Calculations on amorphous BCH (atomic ratio B:C:H = 28:65:7, density 3.063 g/cm³) with r²SCAN+rVV10 (remark: a learned potential made the glass; the glass is under strong stress) yield a vibrational entropy at room temperature of 0.506 k_B per atom and a zero-point vibrational energy of 172 meV per atom.

Calculations on amorphous B0.43N0.29C0.28 (density 3.231 g/cm³) with r²SCAN+rVV10 (remark: a learned potential made the glass; the glass is under strong stress) yield a vibrational entropy at room temperature of 0.544 k_B per atom and a zero-point vibrational energy of 154 meV per atom.

With r²SCAN+rVV10, we obtain for amorphous silicon yttrium aluminum oxynitride (Si0.49Y0.3Al0.21O1.023N0.481) (remark: a learned potential made the glass) a vibrational entropy at room temperature of 1.79 k_B per atom and a zero-point vibrational energy of 90.9 meV per atom.

With r2SCAN meta-GGA, we obtain for amorphous Ta0.67N0.33 (remark: a learned potential made the glass; some cells are partly ordered) a vibrational entropy at room temperature of 3.40 k_B per atom and a zero-point vibrational energy of 49.3 meV per atom.

Calculations on amorphous Ta0.52Ti0.21Ge0.2Hf0.07Ox with r²SCAN+rVV10 (remark: a learned potential made the glass) yield a vibrational entropy at room temperature of 2.33 k_B per atom and a zero-point vibrational energy of 73.9 meV per atom.

Calculations on amorphous Fe0.59P0.23Si0.18 with r2SCAN meta-GGA (remark: a learned potential made the glass) yield a vibrational entropy at room temperature of 3.08 k_B per atom and a zero-point vibrational energy of 45.5 meV per atom.

Calculations on amorphous Ge5Se95 with r²SCAN+rVV10 (remark: a learned potential made the glass) yield a vibrational entropy at room temperature of 5.35 k_B per atom and a zero-point vibrational energy of 24.7 meV per atom.

Calculations on amorphous Ta0.57Al0.43Ox with r²SCAN+rVV10 (remark: a learned potential made the glass) yield a vibrational entropy at room temperature of 2.14 k_B per atom and a zero-point vibrational energy of 78.8 meV per atom.

Calculations on amorphous tungsten-boron-nitrogen (60 at.% W, 20 at.% B and 20 at.% N) with r2SCAN meta-GGA (remark: a learned potential made the glass) yield a vibrational entropy at room temperature of 3.05 k_B per atom and a zero-point vibrational energy of 57.4 meV per atom.

Calculations on amorphous HfTiOx (Hf:Ti = 59:41) with r²SCAN+rVV10 (remark: a learned potential made the glass) yield a vibrational entropy at room temperature of 2.27 k_B per atom and a zero-point vibrational energy of 70.9 meV per atom.

Calculations on amorphous Se0.84As0.16 with r²SCAN+rVV10 (remark: a learned potential made the glass) yield a vibrational entropy at room temperature of 5.29 k_B per atom and a zero-point vibrational energy of 24.7 meV per atom.

With r²SCAN+rVV10, we obtain for amorphous silicon magnesium oxynitride (Si0.78Mg0.22O0.282N0.999) (remark: a learned potential made the glass) a vibrational entropy at room temperature of 1.40 k_B per atom and a zero-point vibrational energy of 104 meV per atom.